AuKSe (space group Cmcm, orthorhombic), nitrogen substituting for selenium, at the allowed chemical potentials that minimize its formation energy; r2SCAN+rVV10 with HSE06 band edges; charge-state +1 formation energy (E_F at the VB maximum): 3.82 eV; charge-state 0 formation energy (E_F at the VB maximum): 3.71 eV; charge-state -1 formation energy (E_F at the VB maximum): 5.34 eV
antifluorite K2Te, promethium substituting for potassium, at the allowed chemical potentials that minimize its formation energy; r2SCAN+rVV10 with HSE06 band edges (remark: further charges may be stable); charge-state +2 formation energy (E_F at the VB maximum): -3.10 eV
rock-salt SrS (space group Fm-3m, cubic), interstitial sulfur, at the allowed chemical potentials that minimize its formation energy; r2SCAN+rVV10 with HSE06 band edges; charge-state +2 formation energy (E_F at the VB maximum): 1.17 eV; charge-state +1 formation energy (E_F at the VB maximum): 1.24 eV; charge-state 0 formation energy (E_F at the VB maximum): 1.64 eV; charge-state -2 formation energy (E_F at the VB maximum): 8.27 eV
YAG (Al5Y3O12) (space group Ia-3d, cubic), yttrium vacancy, at the allowed chemical potentials that minimize its formation energy; r2SCAN with HSE06 band edges; charge-state +3 formation energy (E_F at the VB maximum): 6.02 eV; charge-state -2 formation energy (E_F at the VB maximum): 9.51 eV; charge-state -3 formation energy (E_F at the VB maximum): 12.24 eV
La10Se19 (space group P4_2/n, tetragonal), nitrogen substituting for selenium, 8g position, fractional coordinates 0.07, 0.61, 0.75, growth environment where the defect forms most readily; r2SCAN+rVV10 with HSE06 band edges (remark: further charges may be stable); charge-state +1 formation energy (E_F at the VB maximum): 3.38 eV; charge-state -1 formation energy (E_F at the VB maximum): 3.49 eV
LaBi3Te6 (space group P21/m), Pb on Bi's site, site 2e at 0.6 0.25 0.15, in the growth that favours it most; r2SCAN+rVV10 with HSE06 band edges; charge-state 0 formation energy (E_F at the VB maximum): 0.69 eV; charge-state -1 formation energy (E_F at the VB maximum): 0.70 eV
ordered ZnTe0.25Se0.75 (space group P-43m, cubic), interstitial selenium, at the allowed chemical potentials that minimize its formation energy; r2SCAN+rVV10 with HSE06 band edges; charge-state +1 formation energy (E_F at the VB maximum): 2.23 eV; charge-state 0 formation energy (E_F at the VB maximum): 2.38 eV; charge-state -1 formation energy (E_F at the VB maximum): 4.85 eV
argyrodite Cu8SiSe6 (space group Pmn2_1, orthorhombic), copper antisite on the silicon site, at the allowed chemical potentials that minimize its formation energy; r2SCAN with HSE06 band edges (remark: further charges may be stable; By its imaginary polar vibration the perfect crystal would distort at 0 K, and these numbers are for the undistorted form); charge-state -2 formation energy (E_F at the VB maximum): 1.84 eV; charge-state -3 formation energy (E_F at the VB maximum): 3.05 eV
AuRbSe (space group Cmcm, orthorhombic), barium substituting for rubidium, at the allowed chemical potentials that minimize its formation energy; r2SCAN+rVV10 with HSE06 band edges; charge-state +1 formation energy (E_F at the VB maximum): 0.01 eV; charge-state -1 formation energy (E_F at the VB maximum): 4.53 eV
ordered GeSe0.5S0.5 (space group Pmc2_1, orthorhombic), germanium vacancy, 2b position, fractional coordinates 0.5, 0.36, 0.25, optimal growth conditions for forming the defect; r2SCAN+rVV10 with HSE06 band edges; charge-state -2 formation energy (E_F at the VB maximum): 1.87 eV
TiSr2O3F2 (space group P4/nmm, tetragonal), aluminum substituting for titanium, at the allowed chemical potentials that minimize its formation energy; r2SCAN with HSE06 band edges (remark: further charges may be stable); charge-state -1 formation energy (E_F at the VB maximum): 2.07 eV
La5O2NS4 (space group C2/m, monoclinic), nitrogen vacancy, at the allowed chemical potentials that minimize its formation energy; r2SCAN with HSE06 band edges (remark: further charges may be stable); charge-state +3 formation energy (E_F at the VB maximum): -3.48 eV; charge-state +2 formation energy (E_F at the VB maximum): -2.43 eV; charge-state +1 formation energy (E_F at the VB maximum): -0.45 eV
ordered Cd0.2Zn0.8S (space group P3m1, trigonal), indium substituting for cadmium, Wyckoff site 1a, (x, y, z) = (0, 0, 0), atomic chemical potentials minimizing the defect formation energy; r2SCAN with HSE06 band edges (remark: further charges may be stable); charge-state +1 formation energy (E_F at the VB maximum): -1.56 eV; charge-state -1 formation energy (E_F at the VB maximum): 3.52 eV
CdAg2SiS4 (space group Pmn2_1, orthorhombic), lithium substituting for cadmium, at the allowed chemical potentials that minimize its formation energy; r2SCAN with HSE06 band edges (remark: further charges may be stable); charge-state +1 formation energy (E_F at the VB maximum): 1.41 eV; charge-state -1 formation energy (E_F at the VB maximum): 0.85 eV
UBa2Na2O2S4 (space group P-1, triclinic), sodium vacancy, at the allowed chemical potentials that minimize its formation energy; r2SCAN with HSE06 band edges (remark: further charges may be stable); charge-state 0 formation energy (E_F at the VB maximum): 1.35 eV; charge-state -1 formation energy (E_F at the VB maximum): 1.98 eV
CdTe, nickel substituting for cadmium, at the allowed chemical potentials that minimize its formation energy; r2SCAN+rVV10 with HSE06 band edges (remark: further charges may be stable); charge-state +1 formation energy (E_F at the VB maximum): 0.95 eV; charge-state 0 formation energy (E_F at the VB maximum): 0.83 eV; charge-state -1 formation energy (E_F at the VB maximum): 1.99 eV; charge-state -2 formation energy (E_F at the VB maximum): 4.11 eV
CaAs2O6 (space group P-31m, trigonal), lanthanum substituting for calcium, at the allowed chemical potentials that minimize its formation energy; r2SCAN with HSE06 band edges; charge-state +1 formation energy (E_F at the VB maximum): -2.91 eV; charge-state -1 formation energy (E_F at the VB maximum): 7.52 eV
Mo4Nd2TlLiO16 (space group C2/c, monoclinic), neodymium vacancy, at the allowed chemical potentials that minimize its formation energy; r2SCAN with HSE06 band edges (remark: further charges may be stable); charge-state -2 formation energy (E_F at the VB maximum): 5.42 eV; charge-state -3 formation energy (E_F at the VB maximum): 7.08 eV
ScSr3P3 (space group P2_1/c, monoclinic), lanthanum substituting for strontium, 4e position (0.4, 0.23, 0.92), grown under conditions most conducive to this defect; r2SCAN+rVV10 with HSE06 band edges; charge-state +1 formation energy (E_F at the VB maximum): -0.84 eV
AlSr3Sb3 (space group Cmce, orthorhombic), antimony vacancy, 16g position, fractional coordinates 0.16, 0.21, 0.62, growth environment where the defect forms most readily; r2SCAN+rVV10 with HSE06 band edges (remark: further charges may be stable); charge-state +2 formation energy (E_F at the VB maximum): 1.05 eV; charge-state +1 formation energy (E_F at the VB maximum): 1.20 eV
NaPrO2 (space group I41/amd), Cl on O's site, in the growth that favours it most; r2SCAN with HSE06 band edges (remark: further charges may be stable); charge-state +1 formation energy (E_F at the VB maximum): -1.43 eV; charge-state -1 formation energy (E_F at the VB maximum): 8.07 eV
AgSO3F (space group P2_1, monoclinic), interstitial fluorine, at the allowed chemical potentials that minimize its formation energy; r2SCAN with HSE06 band edges (remark: further charges may be stable); charge-state 0 formation energy (E_F at the VB maximum): 0.47 eV; charge-state -1 formation energy (E_F at the VB maximum): 2.61 eV
BeHgS2 (space group I-42d, tetragonal), thulium substituting for mercury, at the allowed chemical potentials that minimize its formation energy; r2SCAN with HSE06 band edges (remark: further charges may be stable); charge-state +1 formation energy (E_F at the VB maximum): -0.16 eV; charge-state -1 formation energy (E_F at the VB maximum): 4.87 eV
LaCuOS (space group P4/nmm), F on S's site, in the growth that favours it most; r2SCAN with HSE06 band edges; charge-state +1 formation energy (E_F at the VB maximum): 1.03 eV; charge-state 0 formation energy (E_F at the VB maximum): 2.82 eV; charge-state -1 formation energy (E_F at the VB maximum): 3.97 eV